First-principles data

| Formula | Space group | Method | Remark | Result | measured |
|---|---|---|---|---|---|
| Li2Cd5SiTe8 | I-4m2, tetragonal | r2SCAN+rVV10 | - | crystal density 5.17 g/cc; E_compound − E_competing phases 53 meV atom⁻¹; crystal binding energy relative to isolated atoms 2.68 eV per atom | - |
| Mn2Fe2NiBi4 | C2/m, monoclinic | DFT-r2SCAN | - | crystal density 9.69 g/cc; E_compound − E_competing phases 220 meV atom⁻¹; crystal binding energy relative to isolated atoms 3.14 eV per atom; DOS at the Fermi level 0.56 per eV per atom | - |
| CsKSb | Pnma | r2SCAN+rVV10 | - | crystal density 3.86 g/cc; E_compound − E_competing phases 20 meV atom⁻¹; crystal binding energy relative to isolated atoms 2.08 eV per atom | - |
| Cs3Li2CuSeS2 | Pmma, orthorhombic | rev-vdW-DF2 | - | crystal density 3.98 g/cc; E_compound − E_competing phases 41 meV atom⁻¹ | - |
| Cu4TiTe4 | P-43m | DFT-r2SCAN | - | crystal density 6.30 g/cc; E_compound − E_competing phases 13 meV atom⁻¹; crystal binding energy relative to isolated atoms 3.60 eV per atom | - |
| BiSb3Te6 | R-3m | r2SCAN+D4 | - | crystal density 6.60 g/cc; E_compound − E_competing phases -4 meV atom⁻¹ | - |
| Mg19BeSe19S | R3m | r2SCAN+rVV10 | - | crystal density 4.15 g/cc; E_compound − E_competing phases 28 meV atom⁻¹; crystal binding energy relative to isolated atoms 3.75 eV per atom | - |
| Mn3Ga7 | C2/m, monoclinic | DFT-r2SCAN | - | crystal density 6.63 g/cc; E_compound − E_competing phases 148 meV atom⁻¹; crystal binding energy relative to isolated atoms 2.98 eV per atom; DOS at the Fermi level 0.42 per eV per atom | - |
| LuNiSi3 | Cmmm | DFT-r2SCAN | - | crystal density 6.76 g/cc; E_compound − E_competing phases -21 meV atom⁻¹; crystal binding energy relative to isolated atoms 5.27 eV per atom; DOS at the Fermi level 0.23 per eV per atom | - |
| SiSe2 | Fd-3m | DFT-r2SCAN | - | crystal density 2.118 g/cc; mean distance to the closest neighbouring atom 2.279 Å; lattice constant a 10.53 Å; average Se-site bond length (2 nearest neighbors) 2.279 Å | SiSe2 (phase not stated): density = 3.665 g/cm³ |
| ScSbSeTe2 | R3m | r2SCAN+D3(BJ) | - | crystal density 5.755 g/cc; mean distance to the closest neighbouring atom 2.860 Å; lattice constant a 4.099 Å; average Sc-site bond length (6 nearest neighbors) 2.841 Å | - |
| Li2ZnSnSe4 | Pc | DFT-r2SCAN | - | crystal density 4.28 g/cc; E_compound − E_competing phases -16 meV atom⁻¹; crystal binding energy relative to isolated atoms 3.20 eV per atom | density = 4.362 g/cm³ (monoclinic, calculated from X-ray cell) |
| K2HgSnS4 | I-42m | r2SCAN+rVV10 | - | crystal density 4.35 g/cc; E_compound − E_competing phases -15 meV atom⁻¹; crystal binding energy relative to isolated atoms 3.20 eV per atom | - |
| AgZn2InSe4 | Pm, monoclinic | DFT-PBEsol | - | crystal density 5.596 g/cc; mean distance to the closest neighbouring atom 2.465 Å; lattice constant a 6.749 Å; b 4.085 Å; c-axis lattice parameter 7.204 Å; lattice angle β of the conventional cell 90.01 degrees | - |
| Zn3Fe2Al4Te12 | I-42m, tetragonal | DFT-r2SCAN | - | crystal density 5.05 g/cc; E_compound − E_competing phases 36 meV atom⁻¹; crystal binding energy relative to isolated atoms 3.07 eV per atom | - |
| Pd9Pt6Cu17 | Fm-3m, cubic | DFT-r2SCAN | - | crystal density 12.62 g/cc; crystal binding energy relative to isolated atoms 4.43 eV per atom; DOS at the Fermi level 0.495 per eV per atom | - |
| C15 ScIr2 | Fd-3m, cubic | DFT-r2SCAN | - | crystal density 14.32 g/cc; E_compound − E_competing phases 37 meV atom⁻¹; crystal binding energy relative to isolated atoms 6.90 eV per atom; DOS at the Fermi level 0.61 per eV per atom | - |
| amorphous Si74Zr18B8 oxide | - | r2SCAN+rVV10 | a learned potential made the glass | mass per unit volume 2.637 g/cc; elastic modulus (E) 61.857 GPa; average cation coordination 4.134; average bond distance 1.696 Å; formation energy -3.020 eV per atom | - |
| VW2Se4S2 | P3m1, trigonal | r2SCAN+rVV10 | - | crystal density 7.27 g/cc | - |
| RbCrSe2O8 | P-3 | DFT-HSE06 | - | crystal density 3.705 g/cc; mean distance to the closest neighbouring atom 1.784 Å; lattice constant a 4.988 Å; c-axis lattice parameter 8.807 Å; average Se-site bond length (4 nearest neighbors) 1.641 Å | - |
| Sr2Nb2O5 | P-1, triclinic | DFT-r2SCAN | - | crystal density 5.50 g/cc; E_compound − E_competing phases 87 meV atom⁻¹; crystal binding energy relative to isolated atoms 6.24 eV per atom | - |
| BiP2O6F | P-1, triclinic | r2SCAN+rVV10 | - | crystal density 4.14 g/cc; E_compound − E_competing phases 16 meV atom⁻¹; crystal binding energy relative to isolated atoms 5.01 eV per atom | - |
| Ba8Ta7MoO16N8 | P4mm, tetragonal | DFT-r2SCAN | - | crystal density 8.25 g/cc; E_compound − E_competing phases 51 meV atom⁻¹; crystal binding energy relative to isolated atoms 6.58 eV per atom | - |
| Ti3S4 | P-3m1, trigonal | rev-vdW-DF2 | - | crystal density 3.94 g/cc; E_compound − E_competing phases 92 meV atom⁻¹; DOS at the Fermi level 0.98 per eV per atom | Ti3S4 (phase not stated): density = 3.75 g/cm³ |